DFT results

Calculations on Sr3PtP4 [Immm] with r²SCAN yield a real dielectric function ε1(633 nm) of 9.0 and a dielectric loss factor ε″ at 633 nm wavelength of 15.
Calculations on holes in the valence band of BiBO3 (bismuth orthoborate) [P21/c] with HSE06+SOC yield a peak thermoelectric power factor per relaxation time at 300 K of 4.5 ×10¹⁰ W/(m K² s), a peak thermoelectric power factor per relaxation time at 600 K of 13 ×10¹⁰ W/(m K² s) and a peak thermoelectric power factor per relaxation time at 900 K of 22 ×10¹⁰ W/(m K² s).
With HSE06+SOC, we obtain for electrons in the conduction band of CaP2 [P21/c] a Seebeck coefficient (1e+18 cm⁻³ doping, 600 K) of -648 μV/K, a Seebeck coefficient (1e+19 cm⁻³ doping, 600 K) of -451 μV/K, a Seebeck coefficient (1e+20 cm⁻³ doping, 600 K) of -262 μV/K and a Seebeck coefficient (1e+21 cm⁻³ doping, 600 K) of -108 μV/K.
Calculations on Ti3Cu4Ga2 [C2/m] with r²SCAN yield a product of resistivity and electron mean free path along the least favourable axis of 28.5 ×10⁻¹⁶ Ω m².